Crystal	Symmetry	Case	Functional	ZT_max (p-type, T = 300 K, calculated κph)
W₃Se₅S	C2/m	temperature: 300	derived from AMSET without the carriers' screening of phonons (r²SCAN's bands fitted to HSE06's, with spin-orbit coupling), and from the phonons' Boltzmann equation (r²SCAN+rVV10)	0.0196